orthorhombic Cu₂GaS₃ [Imm2]; r²SCAN; imaginary part of the interband dielectric function at 3 eV: 0.94; imaginary part of the interband dielectric function at 5 eV: 6.2
triclinic Na₂Li₂MoO₄ [P-1]; r2SCAN+U; formation energy relative to the convex hull: 16 meV atom⁻¹; density ρ: 3.55 g/cm3
monoclinic RbFeCrS₃ [P2₁/m]; r²SCAN; Fe-3d N(E_F) per eV per Fe atom: 0.53; Cr-3d N(E_F) per eV per Cr atom: 0.042; S-3p N(E_F) per eV per S atom: 0.044
Mg3AuZn2 [P4/mmm]; r²SCAN; mean Bader basin volume V_Bader of Mg: 6.1 Å3; mean Bader basin volume V_Bader of Au: 31.1 Å3; mean Bader basin volume V_Bader of Zn: 27.5 Å3